DFT results

formula; symmetry; theory; result
cubic WNaO3; -; LDA; "unit cell volume 56.40 Å³; number of atoms in the cell 5"
MnFeGe; Pnma; PET-OMat-S (machine-learned potential); "unit cell volume (12 atoms) 159.6 Å³; volume per atom 13.30 Å³"
YCaTe2; Fd-3m, #227; r²SCAN; "unit cell volume 1954 Å³; number of atoms in the cell 64; volume per atom 30.53 Å³"
BNbO4; I-4, #82; AM05; unit cell volume (Z = 2) 219.2 Å³
MnLiK2H6; P-3m1, #164; MS-B86bl; "unit cell volume 144.7 Å³; number of atoms in the cell 10"
W2TlNaRb2O8; P-3m1, #164; HSE; "unit cell volume 266.7 Å³; number of formula units Z 1"
FeAu(CN)3; Cm; r²SCAN; unit cell volume (16 atoms) 315.7 Å³
NbCrO4; I41md, #109; MACE-MPA-0 (machine-learned potential); unit cell volume (24 atoms) 272.9 Å³
Al3ScN4; P-43m, #215; GGA-PBEsol; "unit cell volume 91.10 Å³; number of formula units Z 1; volume per atom 11.39 Å³"
ordered In0.5Al0.5S; C2/m, #12; r²SCAN+rVV10; unit cell volume (16 atoms) 387.8 Å³
InNiO3; R3c; PET-OMat-S (machine-learned potential); unit cell volume (hexagonal axes, Z = 6) 336.5 Å³
Sn2(OH)2Cl6·5H2O; C2/c, #15; r²SCAN+rVV10; unit cell volume (Z = 4) 1460 Å³
ZrOCl2; P63/mmc, #194; r²SCAN+rVV10; unit cell volume (Z = 2) 149.1 Å³
NbLi2SbO6; R-3, #148; GGA-PBE; "unit cell volume (hexagonal axes) 323.8 Å³; number of formula units Z 3"
TiZr2HfS8; C222, #21; WC; unit cell volume (24 atoms) 525.5 Å³
HT-TiPtGe; Pnma; HSE; unit cell volume (Z = 4) 185.1 Å³
ordered Zn0.25Cd0.75Te; P-43m, #215; GGA-PBEsol; unit cell volume (8 atoms) 260.3 Å³
Zr4Tl4C3; R-3m; r²SCAN; "unit cell volume (hexagonal axes) 646.1 Å³; number of formula units Z 3"
CaMn2Sb2; P-3m1; r²SCAN; "unit cell volume 132.5 Å³; number of formula units Z 1; volume per atom 26.50 Å³"
Na2TaBiO6; Fm-3m; MS1; "unit cell volume (Z = 4) 529.4 Å³; volume per atom 13.24 Å³"
SnZnAg2S4; P2, #3; PET-OMat-S (machine-learned potential); unit cell volume (Z = 2) 383.3 Å³
NaAlP2Se3S3; P1; PET-MAD-S 1.6+D3(BJ) (machine-learned potential); "unit cell volume 223.1 Å³; number of formula units Z 1"
BiInO3; Pna21; r²SCAN; "unit cell volume 283.0 Å³; number of atoms in the cell 20; volume per atom 14.15 Å³"
K2O8IBr; I-4m2, #119; MACE-MPA-0+D3(BJ) (machine-learned potential); "unit cell volume 450.5 Å³; number of formula units Z 2"